Within r2SCAN, F_i in Mo3Zn3N in Fd-3m, #227 is found to have an interstitial fluorine binding energy of -0.48 eV, a volume change on inserting one F atom of 14.3 Å^3 and a net cell magnetic moment change ΔM for one added F atom of 0.00 μ_B.